Calculated properties

Within PBEsol, tetragonal CuNiRu2 in #99 is found to have a unit cell volume (4 atoms) of 48.92 Å³.
Zn2GeSe4 in I-42m was studied in HSE06+D3, where its volume of the unit cell (14 atoms) equals 327.9 Å³.
Within PBEsol, GaSn in I-4m2 is found to have a unit cell volume (4 atoms) of 90.16 Å³ and a volume per atom of 22.54 Å³.
Within PBEsol, Sc2PdRh in P4/mmm is found to have a conventional cell volume (Z = 1) of 67.17 Å³.
Ca3Dy2Ge3O12 garnet was studied in r2SCAN, where its unit-cell volume equals 2106 Å³ and its number of atoms in the cell equals 160.
Within MACE-MPA-0 (machine-learned potential), tetragonal PTa in #109 is found to have a unit cell volume (Z = 4) of 124.0 Å³.
monoclinic GeTe in #4 was studied in MACE-MPA-0+D3(BJ) (machine-learned potential), where its unit cell volume (Z = 2) equals 120.7 Å³ and its volume per atom equals 30.16 Å³.
rhombohedral CsH3Hf2O6 in #146 was studied in r2SCAN, where its volume of the unit cell (hexagonal axes) equals 1034 Å³ and its number of formula units Z equals 6.
cubic GeNi in #216 was studied in PET-OMat-S (machine-learned potential), where its volume of the conventional unit cell equals 150.2 Å³ and its number of formula units Z equals 4.
TiZrGeSi3 in C222 was studied in PET-MAD-S 1.6 (machine-learned potential), where its unit cell volume equals 378.7 Å³, its number of atoms in the cell equals 24 and its volume per atom equals 15.78 Å³.
orthorhombic Co3Fe2Ni in #25 was studied in EAM (force field), where its unit-cell volume equals 67.38 Å³ and its number of atoms in the cell equals 6.
Within MACE-MPA-0 (machine-learned potential), cubic Mn2NbW in #221 is found to have a unit cell volume of 222.8 Å³ and a number of formula units Z of 4.
monoclinic CoNiPt2 in #10 was studied in LDA, where its cell volume (4 atoms) equals 51.13 Å³.
orthorhombic Au2Cu in #62 was studied in MACE-MPA-0 (machine-learned potential), where its volume of the unit cell equals 194.4 Å³ and its number of atoms in the cell equals 12.
tetragonal I2K2Na2O in #139 was studied in SevenNet-l3i5 (machine-learned potential), where its unit cell volume (Z = 2) equals 453.5 Å³.
Within r2SCAN+D3(BJ), WMoSe4 in Pm is found to have a unit cell volume of 492.6 Å³, a number of formula units Z of 4 and a volume per atom of 20.53 Å³.